When a neutral Sn vacancy in La3Y2Sn3 [P63/mcm] (32-atom cell) is calculated with DFT-r2SCAN, the mean outward NN displacement Δr around the defect is 0.005 angstrom and the largest displacement of a host atom is 0.254 angstrom.

We ran DFT-r2SCAN on a neutral zinc vacancy in hexagonal Al6Zn2Fe [P-62m, No. 189] (27-atom cell) and found that its mean outward NN displacement Δr around the defect is -0.031 angstrom and its largest displacement of a host atom is 0.083 angstrom.

We ran DFT-r2SCAN on a neutral boron vacancy (site 4 of 8) in monoclinic B8PAs6Sb [Cm, No. 8] (32-atom cell) and found that its mean outward NN displacement Δr around the defect is -0.078 angstrom and its largest displacement of a host atom is 0.137 angstrom.

We ran DFT-HSE06 on a neutral tin-on-lead antisite defect in monoclinic Sn2CdPb2S5 [C2/m, No. 12] (30-atom cell) and found that its mean outward NN displacement Δr around the defect is -0.043 angstrom.

When a neutral cesium vacancy in tetragonal Ni2CsF6 [I4_1/amd, No. 141] (36-atom cell) is calculated with DFT-r2SCAN, the mean outward NN displacement Δr around the defect is 0.039 angstrom and the largest displacement of a host atom is 0.189 angstrom.

We ran DFT-r2SCAN on a neutral selenium vacancy in orthorhombic LaPSe [Pnma, No. 62] (24-atom cell) and found that its mean outward NN displacement Δr around the defect is 0.060 angstrom and its largest displacement of a host atom is 0.224 angstrom.